{"compound": "orthorhombic ZnSnN2", "space_group": "Pna21", "method": "derived from AMSET without the carriers' screening of phonons (r2SCAN's bands fitted to HSE06's, with spin-orbit coupling), and from the phonons' Boltzmann equation (r2SCAN+rVV10)", "figure of merit zT at 600 K and optimal hole doping, with κ_l scaled from its 300 K value": 0.0448}
{"compound": "Au4GeO4", "space_group": "P42/n, No. 86", "method": "derived from AMSET without the carriers' screening of phonons (r2SCAN's bands fitted to HSE06's, with spin-orbit coupling), and from the phonons' Boltzmann equation (r2SCAN)", "figure of merit zT at 600 K and optimal hole doping, with κ_l scaled from its 300 K value": 0.512}
{"compound": "AlZnSbTe", "space_group": "R3m, No. 160", "method": "derived from AMSET without the carriers' screening of phonons (r2SCAN's bands fitted to HSE06's, with spin-orbit coupling), and from the phonons' Boltzmann equation (r2SCAN+rVV10)", "figure of merit zT at 600 K and optimal hole doping, with κ_l scaled from its 300 K value": 0.137}
{"compound": "GaZnAgS3", "space_group": "C2221, No. 20", "system": "temperature: 300", "method": "derived from AMSET without the carriers' screening of phonons (r2SCAN's bands fitted to HSE06's, with spin-orbit coupling), and from the phonons' Boltzmann equation (r2SCAN)", "figure of merit zT at 600 K and optimal hole doping, with κ_l scaled from its 300 K value": 0.304}